Crystal, Symmetry, Case, Functional, Remark, Result
Rb2NaMoF6, Fm-3m, -, HSE06 hybrid DFT, -, calculated E_gap 4.48 eV
monoclinic ZnAg₃La₆, No. 11, -, r2SCAN meta-GGA, -, 5d-projected electron count per La site in the occupied bands 2.4; band center ε_5d − EF of occupied La states -1.30 eV; 4f-projected electron count per La site in the occupied bands 0.1; band center ε_4f − EF of occupied La states -1.15 eV; 4d-projected electron count per Ag site in the occupied bands 9.7; band center ε_4d − EF of occupied Ag states -5.19 eV
θ-Al₂O₃, No. 12, "substitutional Ge on the O site (Ge_{O}) (site 2 of 3), 1 in every 36 substituted", HLE17, -, net spin magnetisation per cell 2.013 μB; maximum site-projected spin moment 0.720 μB
tetragonal ReFeSr₂O₆, No. 87, "(100) surface, film thickness 11.0 Å", r2SCAN meta-GGA, doubtful, surface ionization potential (IP) 3.93 eV
monoclinic RhCa₂Ba₂, No. 12, -, r2SCAN+rVV10, -, elastic shear modulus 7.9 GPa; elastic modulus (E) 19.9 GPa; Poisson's ratio ν 0.27; density 3.60 g cm⁻³; modulus of hydrostatic compression 13.7 GPa; AU 1.6
CaLa4Ru2, P21/m, -, r2SCAN meta-GGA, -, density of electronic states at εF 0.64 per eV per atom
cubic AuCa₂As, No. 225, -, MS2, -, calculated smallest direct gap 0.250 eV
MoSi₂(110) (I4/mmm) deposited on MoSe₂(0001) (P6₃/mmc), -, -, r2SCAN+rVV10, -, closest atomic contact across the interface 2.68 Å; interface dipole potential -0.267 eV
YCrₓP₁₋ₓO₄ (x = 0.75), No. 98, statistically disordered mixed crystal, r2SCAN+U, -, volume 12.9 Å³ per atom
WSi₂/diamond(110) interface, -, -, r2SCAN with HSE06 band edges, this method failed its lab check, electron Schottky barrier 4.37 eV; hole Schottky barrier 0.93 eV
monoclinic PtSrSb₂, No. 11, -, r2SCAN+rVV10, -, bare conduction-electron plasma energy Ep 4.30 eV; smallest eigenvalue of the unscreened plasma frequency tensor 2.52 eV; lowest plasmon excitation energy 13.05 eV; opaque-surface solar absorptance α_sol 45 %; T_lum (film thickness 10 nm) 36 %; spectral width of the hyperbolic regime 0.00 eV
Mg4N2S, Cmcm, -, r2SCAN shifted to the HSE06 gap, -, calculated onset–gap separation (E_onset − E_gap) 0.19 eV; photon energy hν at the 10 per micron onset of direct absorption 3.31 eV; α at 589 nm (direct transitions only) 0.00 per μm; ideal PCE at 0.5 μm absorber thickness (direct transitions only) 8.8 %
cubic Cu₃Mn, No. 221, -, r2SCAN meta-GGA, -, magnitude of CQ(Cu) 5.96 MHz; highest Cu NQR frequency 2.98 MHz
NbSeCl, R3m, -, r2SCAN+rVV10, -, ΔE_hull 21 meV per atom; energy of cohesion 4.92 eV atom⁻¹; density 5.48 g cm⁻³
MgB7, Imma, electrons, r2SCAN + spin-orbit coupling, -, highest power factor normalised by the relaxation time at room temperature 18 ×10¹⁰ W/(m K² s); highest power factor normalised by the relaxation time at 600 K 35 ×10¹⁰ W/(m K² s); highest power factor normalised by the relaxation time at 900 K 49 ×10¹⁰ W/(m K² s)
monoclinic PdY₅Se₄, No. 12, neutral Se vacancy (V_{Se}), r2SCAN meta-GGA, -, ΔM_tot per vacancy 0.00 μB
monoclinic BiYCl₆, No. 5, -, r2SCAN+rVV10, -, valence-band density-of-states effective mass 6.3 m_0; VB effective density of states at room temperature 4e+20 cm^-3; VB1–VB2 splitting 0.43 eV
La3Ru2Ga2, P21/m, -, r2SCAN meta-GGA, -, 4s-projected electron count per Ga site in the occupied bands 1.2; band center ε_4s − EF of occupied Ga states -6.36 eV; 4p-projected electron count per Ga site in the occupied bands 2.0; band center ε_4p − EF of occupied Ga states -1.93 eV
rhombohedral AlCo₄Ge₃, No. 146, -, r2SCAN meta-GGA, -, calculated band gap of the insulating spin channel 0.67 eV
Cd2Mg2SSe3, P3m1, -, DFT-LDA, doubtful: it includes the strain energy of another functional's geometry, formation enthalpy -0.91 eV atom⁻¹
trigonal Tc₂CaO₈, No. 164, -, r2SCAN+rVV10 shifted to the HSE06 gap, -, static refractive index n(0) 2.03; electronic contribution to the dielectric constant 4.12; optical constant n at 589 nm 2.10; birefringence Δn at long wavelengths 0.008; Δn(589 nm) 0.011; constringence 21
orthorhombic RhZr₄C₂, No. 63, -, r2SCAN meta-GGA, -, interband contribution to ε2 at 3 eV 13; interband contribution to ε2 at 5 eV 10
AuCuGa2Te4, I-42m, -, DFT (PBEsol), -, formation enthalpy -0.19 eV atom⁻¹
orthorhombic InLa₃S₆, No. 18, -, r2SCAN meta-GGA, -, electron Fröhlich coupling constant 1.55; stabilisation energy of the electron polaron 53 meV; e⁻ polaron eff. mass 0.89 m_0; Fröhlich coupling constant α for holes 2.16; polaronic binding energy of a hole 74 meV; m* (hole polaron) 1.9 m_0